Computed values

Formula	Functional	Zero-field splitting D [MHz]	Transverse anisotropy parameter E [MHz]	¹³C isotropic hyperfine constant a at the C1 site [MHz]	Dipolar coupling constant b for ¹³C on site C1 [MHz]
OV⁰ defect in cubic SiC with Ge at the cap position and C at the side and back positions at a strain of (−2, −2, +2)%	VASP (PBE)	1481	272	33.4	24.4